First-principles data

BaP₈ in P-1, 300 K / r2SCAN / frequency below which heat is carried (50%) 40 cm-1 / frequency below which heat is carried (90%) 134 cm-1
V3Mo2Fe in P4/mmm / r2SCAN / unscreened plasma energy of free electrons 4.48 eV / least unscreened plasma energy over polarisations 2.80 eV / lowest plasmon 11.99 eV / plasmonic quality −ε1/ε2 at 633 nm 0.05 / sunlight absorbed by an opaque piece 35 % / daylight through a 10 nm film 15 %
BaMg₆Zn₄ in P-6m2, neutral zinc vacancy (V_Zn) (8-fold site), 33-site supercell, all Δμ = 0 relative to the elemental phases / r2SCAN+D3(BJ) (remark: doubtful: it includes the strain energy of another functional's geometry) / formation energy 1.2 eV
GeV4S8 in I-4m2 / r2SCAN / mean Bader charge (Ge) 1.36 e / mean Bader charge (V) 1.48 e / mean Bader charge (S) -0.91 e